DFT-r2SCAN gives Ba2PdF6 (space group Cmce) an electron density-of-states effective mass of 22 m_0, an effective DOS Nc (T = 300 K) of 2.7e+21 cm⁻³, a gap to the next-higher conduction band of 0.00 eV, a valence-band hole effective mass of 17 m_0, a hole density-of-states effective mass of 25 m_0 and an effective valence band density of states (300 K) of 3.2e+21 cm⁻³.
DFT-r2SCAN predicts that K3Ca12Bi4Se3Br9 (space group Pm-3n) has a magnetization M of 0.00 Bohr magnetons per atom.
DFT-r2SCAN predicts that BaMg9In2 (space group I41/amd) has a worst-axis resistivity scaling figure of merit ρ0 × λ of 31.3 ×10⁻¹⁶ Ω m².
r2SCAN with HSE06 band edges gives Mg on In's site in Ba2InO3F (space group P4/nmm) (in the growth that favours it most) (remark: further charges may be stable) a defect formation energy ΔHD,q (q = -1, EF = EV) of 1.38 eV.
r2SCAN+rVV10 predicts that LaCeSiCl2 (space group P3m1) has an electron density-of-states effective mass of 1.0 m_0, an effective DOS Nc (T = 300 K) of 2.6e+19 cm⁻³, an energy difference from the first conduction band to the next with the same spin of 0.00 eV, a hole density-of-states effective mass of 21 m_0, an effective valence band density of states (300 K) of 2.3e+21 cm⁻³ and an energy offset ΔE to the next same-spin valence band of 0.30 eV.
DFT-r2SCAN gives BaPaNbO6 (space group P-31c) an average QTAIM atomic volume of Ba of 26.4 Å³, an average QTAIM atomic volume of Pa of 16.4 Å³, an average QTAIM atomic volume of Nb of 9.1 Å³ and an average QTAIM atomic volume of O of 17.1 Å³.
r2SCAN+D3(BJ) gives LiZrIrSn (space group F-43m) (remark: without LO-TO splitting) a highest-frequency Γ mode without LO–TO splitting of 384 1/cm.
DFT-r2SCAN gives VCr7 (space group I4/mmm) (under 6 GPa pressure) a density of electronic states g(E) within roughly 0.2 eV on either side of the Fermi level of 0.532 states/eV per atom, a Hill-averaged shear modulus GH of 134.8 GPa, a modulus of elasticity (Hill average) of 350.6 GPa, an elastic stiffness constant C11 of 459.7 GPa, an elastic stiffness constant C12 of 259.1 GPa and an elastic stiffness constant C13 of 159.7 GPa.